First-principles data

Within r2SCAN + SOC, hole carriers in CrZnMg2N4 (space group I-42m, No. 121) (remark: The undoped crystal's own electrons and holes change the coefficient by 10 μV/K or more up to 10¹⁹ per cm³ at 900 K, and the second set's often at heavier doping and lower temperature too. Those values hang on the gap, and on giving electrons and holes the same relaxation time. r2SCAN usually makes a gap too narrow. HSE06 gives these bands a gap of 1.91 eV) is found to have a Seebeck coefficient (1e+18 cm⁻³ doping, 900 K) of 321 uV/K, a Seebeck coefficient (1e+19 cm⁻³ doping, 900 K) of 618 uV/K, a Seebeck coefficient (1e+20 cm⁻³ doping, 900 K) of 432 uV/K and a Seebeck coefficient (1e+21 cm⁻³ doping, 900 K) of 236 uV/K.
N-type conduction in SnZnMgSe4 (space group I-4, No. 82) was studied in HSE06 + SOC, where its Seebeck coefficient (1e+18 cm⁻³ doping, 900 K) equals -457 uV/K, its Seebeck coefficient (1e+19 cm⁻³ doping, 900 K) equals -266 uV/K and its Seebeck coefficient (1e+20 cm⁻³ doping, 900 K) equals -129 uV/K.
Hole carriers in ZnHgTe2 (space group I-42d, No. 122) was studied in r2SCAN + SOC (remark: The undoped crystal's own electrons and holes change the coefficient by 10 μV/K or more up to 10¹⁸ per cm³ at 600 K and up to 10¹⁹ at 900 K, and the second set's often at heavier doping and lower temperature too. Those values, of which some even have their sign reversed, hang on the gap, and on giving electrons and holes the same relaxation time. r2SCAN usually makes a gap too narrow. HSE06 gives these bands a gap of 0.79 eV), where its Seebeck coefficient (1e+18 cm⁻³ doping, 900 K) equals -71 uV/K, its Seebeck coefficient (1e+19 cm⁻³ doping, 900 K) equals 338 uV/K, its Seebeck coefficient (1e+20 cm⁻³ doping, 900 K) equals 211 uV/K and its Seebeck coefficient (1e+21 cm⁻³ doping, 900 K) equals 83 uV/K.
N-type conduction in BiCa2Ba2SbS (space group I4mm, No. 107) was studied in r2SCAN + SOC (remark: The undoped crystal's own electrons and holes change the coefficient by 10 μV/K or more up to 10¹⁸ per cm³ at 600 K and up to 10¹⁹ at 900 K, and the second set's often at heavier doping and lower temperature too. Those values hang on the gap, and on giving electrons and holes the same relaxation time. r2SCAN usually makes a gap too narrow. HSE06 gives these bands a gap of 0.56 eV), where its Seebeck coefficient (1e+18 cm⁻³ doping, 900 K) equals -88 uV/K, its Seebeck coefficient (1e+19 cm⁻³ doping, 900 K) equals -258 uV/K and its Seebeck coefficient (1e+20 cm⁻³ doping, 900 K) equals -146 uV/K.
Within HSE06 + SOC, hole carriers in WHfMgO6 (space group P4_2nm, No. 102) is found to have a Seebeck coefficient (1e+18 cm⁻³ doping, 900 K) of 722 uV/K, a Seebeck coefficient (1e+19 cm⁻³ doping, 900 K) of 523 uV/K, a Seebeck coefficient (1e+20 cm⁻³ doping, 900 K) of 327 uV/K and a Seebeck coefficient (1e+21 cm⁻³ doping, 900 K) of 145 uV/K.
Hole carriers in HfNbP3O12 (space group R3c, No. 161) was studied in r2SCAN + SOC (remark: The holes are so heavy that they may hop rather than move in bands, which the calculation assumes), where its Seebeck coefficient (1e+18 cm⁻³ doping, 900 K) equals 836 uV/K, its Seebeck coefficient (1e+19 cm⁻³ doping, 900 K) equals 637 uV/K, its Seebeck coefficient (1e+20 cm⁻³ doping, 900 K) equals 439 uV/K and its Seebeck coefficient (1e+21 cm⁻³ doping, 900 K) equals 240 uV/K.
Holes in Cu2BeSiTe4 (space group I-42m) was studied in HSE06 + SOC, where its Seebeck coefficient (1e+18 cm⁻³ doping, 900 K) equals 238 uV/K, its Seebeck coefficient (1e+19 cm⁻³ doping, 900 K) equals 376 uV/K, its Seebeck coefficient (1e+20 cm⁻³ doping, 900 K) equals 211 uV/K and its Seebeck coefficient (1e+21 cm⁻³ doping, 900 K) equals 91 uV/K.
Within HSE06 + SOC, n-type conduction in WLa2SrO7 (space group P2_1/c, No. 14) (remark: The electrons are so heavy that they may hop rather than move in bands, which the calculation assumes) is found to have a Seebeck coefficient (1e+18 cm⁻³ doping, 900 K) of -812 uV/K, a Seebeck coefficient (1e+19 cm⁻³ doping, 900 K) of -614 uV/K, a Seebeck coefficient (1e+20 cm⁻³ doping, 900 K) of -415 uV/K and a Seebeck coefficient (1e+21 cm⁻³ doping, 900 K) of -218 uV/K.
Hole carriers in ScAgBaSe2S (space group Cmcm, No. 63) was studied in HSE06 + SOC, where its Seebeck coefficient (1e+18 cm⁻³ doping, 900 K) equals 624 uV/K, its Seebeck coefficient (1e+19 cm⁻³ doping, 900 K) equals 427 uV/K, its Seebeck coefficient (1e+20 cm⁻³ doping, 900 K) equals 243 uV/K and its Seebeck coefficient (1e+21 cm⁻³ doping, 900 K) equals 106 uV/K.
N-type conduction in copper magnesium tin selenide (Cu2MgSnSe4) (space group I-42m, No. 121) was studied in HSE06 + SOC, where its Seebeck coefficient (1e+18 cm⁻³ doping, 900 K) equals -394 uV/K, its Seebeck coefficient (1e+19 cm⁻³ doping, 900 K) equals -216 uV/K and its Seebeck coefficient (1e+20 cm⁻³ doping, 900 K) equals -107 uV/K.
Hole carriers in C16H6O8Pb2 (space group C2/m, No. 12) was studied in r2SCAN + SOC, where its Seebeck coefficient (1e+18 cm⁻³ doping, 900 K) equals 688 uV/K, its Seebeck coefficient (1e+19 cm⁻³ doping, 900 K) equals 490 uV/K, its Seebeck coefficient (1e+20 cm⁻³ doping, 900 K) equals 291 uV/K and its Seebeck coefficient (1e+21 cm⁻³ doping, 900 K) equals 91 uV/K.
Within HSE06 + SOC, n-type conduction in beta-digallium triselenide (space group Cc, No. 9) is found to have a Seebeck coefficient (1e+18 cm⁻³ doping, 900 K) of -462 uV/K, a Seebeck coefficient (1e+19 cm⁻³ doping, 900 K) of -276 uV/K and a Seebeck coefficient (1e+20 cm⁻³ doping, 900 K) of -158 uV/K.
N-type conduction in VAg3Se2S2 (space group Cmm2, No. 35) was studied in r2SCAN + SOC (remark: The undoped crystal's own electrons and holes change the coefficient by 10 μV/K or more up to 10¹⁸ per cm³ at 600 K and up to 10²⁰ at 900 K, and the second set's often at heavier doping and lower temperature too. Those values, of which some even have their sign reversed, hang on the gap, and on giving electrons and holes the same relaxation time. r2SCAN usually makes a gap too narrow. HSE06 gives these bands a gap of 1.57 eV; The electrons are so heavy that they may hop rather than move in bands, which the calculation assumes), where its Seebeck coefficient (1e+18 cm⁻³ doping, 900 K) equals 403 uV/K, its Seebeck coefficient (1e+19 cm⁻³ doping, 900 K) equals 188 uV/K, its Seebeck coefficient (1e+20 cm⁻³ doping, 900 K) equals -427 uV/K and its Seebeck coefficient (1e+21 cm⁻³ doping, 900 K) equals -267 uV/K.
Hole carriers in disodium chromate (Na2CrO4) (space group Cmcm, No. 63) was studied in HSE06 + SOC, where its Seebeck coefficient (1e+18 cm⁻³ doping, 900 K) equals 834 uV/K, its Seebeck coefficient (1e+19 cm⁻³ doping, 900 K) equals 636 uV/K, its Seebeck coefficient (1e+20 cm⁻³ doping, 900 K) equals 438 uV/K and its Seebeck coefficient (1e+21 cm⁻³ doping, 900 K) equals 244 uV/K.
Within HSE06 + SOC, hole carriers in HgMg3Te4 (space group P-43m, No. 215) is found to have a Seebeck coefficient (1e+18 cm⁻³ doping, 900 K) of 672 uV/K, a Seebeck coefficient (1e+19 cm⁻³ doping, 900 K) of 474 uV/K, a Seebeck coefficient (1e+20 cm⁻³ doping, 900 K) of 281 uV/K and a Seebeck coefficient (1e+21 cm⁻³ doping, 900 K) of 118 uV/K.
Within HSE06 + SOC, n-type conduction in tetragonal lead tetroxide is found to have a Seebeck coefficient (1e+18 cm⁻³ doping, 900 K) of -513 uV/K, a Seebeck coefficient (1e+19 cm⁻³ doping, 900 K) of -317 uV/K and a Seebeck coefficient (1e+20 cm⁻³ doping, 900 K) of -142 uV/K.
Hole carriers in VBa4N4 (space group P-1, No. 2) was studied in HSE06 + SOC, where its Seebeck coefficient (1e+18 cm⁻³ doping, 900 K) equals 4 uV/K, its Seebeck coefficient (1e+19 cm⁻³ doping, 900 K) equals 39 uV/K, its Seebeck coefficient (1e+20 cm⁻³ doping, 900 K) equals 202 uV/K and its Seebeck coefficient (1e+21 cm⁻³ doping, 900 K) equals 79 uV/K.
Hole carriers in Ti2GeO6 (space group P4_2/mnm, No. 136) was studied in HSE06 + SOC, where its Seebeck coefficient (1e+18 cm⁻³ doping, 900 K) equals 706 uV/K, its Seebeck coefficient (1e+19 cm⁻³ doping, 900 K) equals 508 uV/K, its Seebeck coefficient (1e+20 cm⁻³ doping, 900 K) equals 311 uV/K and its Seebeck coefficient (1e+21 cm⁻³ doping, 900 K) equals 133 uV/K.
N-type conduction in Bi2SeS2 (space group Immm, No. 71) was studied in r2SCAN + SOC (remark: The undoped crystal's own electrons and holes change the coefficient by 10 μV/K or more up to 10¹⁹ per cm³ at 600 K and up to 10¹⁹ at 900 K, and the second set's often at heavier doping and lower temperature too. Those values hang on the gap, and on giving electrons and holes the same relaxation time. r2SCAN usually makes a gap too narrow. HSE06 gives these bands a gap of 0.41 eV), where its Seebeck coefficient (1e+18 cm⁻³ doping, 900 K) equals -81 uV/K, its Seebeck coefficient (1e+19 cm⁻³ doping, 900 K) equals -165 uV/K, its Seebeck coefficient (1e+20 cm⁻³ doping, 900 K) equals -201 uV/K and its Seebeck coefficient (1e+21 cm⁻³ doping, 900 K) equals -80 uV/K.
N-type conduction in As2Te2Se (space group R-3m, No. 166) was studied in r2SCAN + SOC (remark: The undoped crystal's own electrons and holes change the coefficient by 10 μV/K or more up to 10¹⁸ per cm³ at 600 K and up to 10¹⁹ at 900 K, and the second set's often at heavier doping and lower temperature too. Those values hang on the gap, and on giving electrons and holes the same relaxation time. r2SCAN usually makes a gap too narrow. HSE06 gives these bands a gap of 0.61 eV), where its Seebeck coefficient (1e+18 cm⁻³ doping, 900 K) equals -100 uV/K, its Seebeck coefficient (1e+19 cm⁻³ doping, 900 K) equals -276 uV/K, its Seebeck coefficient (1e+20 cm⁻³ doping, 900 K) equals -244 uV/K and its Seebeck coefficient (1e+21 cm⁻³ doping, 900 K) equals -140 uV/K.
N-type conduction in InLaTe2 (space group Amm2, No. 38) was studied in r2SCAN + SOC (remark: The undoped crystal's own electrons and holes change the coefficient by 10 μV/K or more up to 10¹⁹ per cm³ at 600 K and up to 10¹⁹ at 900 K, and the second set's often at heavier doping and lower temperature too. Those values hang on the gap, and on giving electrons and holes the same relaxation time. r2SCAN usually makes a gap too narrow. HSE06 gives these bands a gap of 0.41 eV), where its Seebeck coefficient (1e+18 cm⁻³ doping, 900 K) equals -59 uV/K, its Seebeck coefficient (1e+19 cm⁻³ doping, 900 K) equals -144 uV/K, its Seebeck coefficient (1e+20 cm⁻³ doping, 900 K) equals -204 uV/K and its Seebeck coefficient (1e+21 cm⁻³ doping, 900 K) equals -96 uV/K.
Within HSE06 + SOC, hole carriers in BiCsO2 (space group C2/c, No. 15) is found to have a Seebeck coefficient (1e+18 cm⁻³ doping, 900 K) of 786 uV/K, a Seebeck coefficient (1e+19 cm⁻³ doping, 900 K) of 588 uV/K, a Seebeck coefficient (1e+20 cm⁻³ doping, 900 K) of 389 uV/K and a Seebeck coefficient (1e+21 cm⁻³ doping, 900 K) of 191 uV/K.
Within HSE06 + SOC, hole carriers in wurtzite-derived MoZn3N4 is found to have a Seebeck coefficient (1e+18 cm⁻³ doping, 900 K) of 730 uV/K, a Seebeck coefficient (1e+19 cm⁻³ doping, 900 K) of 533 uV/K, a Seebeck coefficient (1e+20 cm⁻³ doping, 900 K) of 339 uV/K and a Seebeck coefficient (1e+21 cm⁻³ doping, 900 K) of 171 uV/K.
Within r2SCAN + SOC, electrons in YNiBC (space group P4/nmm) (remark: The undoped crystal's own electrons and holes change the coefficient by 10 μV/K or more up to 10²¹ per cm³ at 300 K, up to 10²¹ at 600 K and up to 10²¹ at 900 K, and the second set's often at heavier doping and lower temperature too. Those values hang on the overlap, and on giving electrons and holes the same relaxation time. r2SCAN can close a real gap. HSE06 gives these bands no gap) is found to have a Seebeck coefficient (1e+18 cm⁻³ doping, 900 K) of -13 uV/K, a Seebeck coefficient (1e+19 cm⁻³ doping, 900 K) of -13 uV/K, a Seebeck coefficient (1e+20 cm⁻³ doping, 900 K) of -13 uV/K and a Seebeck coefficient (1e+21 cm⁻³ doping, 900 K) of -13 uV/K.